Calculated properties

Crystal & Symmetry & Theory & Remark & Result \\
\hline
Y$_{6}$Mg$_{23}$Sn & #225 & r2SCAN & - & mean atomic volume 24.7 Å³/atom \\
Si$_{30}$Y$_{6.1}$Ca$_{4.5}$O$_{30.9}$N$_{28.5}$ glass & - & r²SCAN+rVV10 & a learned potential made the glass & volumetric mass density 3.22 g/cm3 \\